| Crystal | Symmetry | Case | Functional | Remark | Result |
|---|---|---|---|---|---|
| potassium indium gallium oxide (K₂InGaO₄) | I4̄ | - | DFT-r2SCAN | - | distance to the convex hull 58 meV atom⁻¹; cohesive energy (E_coh) 4.16 eV per atom; D_calc 4.12 g/cc |
| I-42d CuInSe2(110) on P-4m2 InGaAs2(100) [zincblende (110)] | - | - | r²SCAN+rVV10 with HSE06 band edges | - | valence band discontinuity ΔEv (positive if higher in CuInSe₂) -0.309 eV; conduction band discontinuity ΔEc (positive if higher in CuInSe₂) -0.126 eV |
| Cd3BeTe4 | I-42m | - | r²SCAN+rVV10 shifted to the HSE06 gap | - | refractive index at 589 nm (E ⊥ c) 3.08; refractive index at 589 nm for light polarized along c 3.01 |
| calcium zinc cadmium phosphide (Ca₂ZnCdP₂) | Cm | (1,1) superlattice | PET-OMat-S (machine-learned potential) | - | atomic volume 23 Å^3/atom |
| intermetallic CuAu₆ | R3̄m | - | DFT-r2SCAN | - | real part of the dielectric function at 633 nm -12; imaginary part of the dielectric function at 633 nm 5.2 |
| CuGaSeS | I2₁2₁2₁ | - | DFT-r2SCAN | without LO-TO splitting | highest Γ-point phonon frequency 334 1/cm |
| MgTi2Mo | P4/mmm | - | HISS | - | atomic volume 18 Å^3/atom |
| sodium cobalt niobium selenide (NaCoNbSe₃) | P2₁/m | - | DFT-r2SCAN | - | formation energy from the elements -0.9 eV per atom |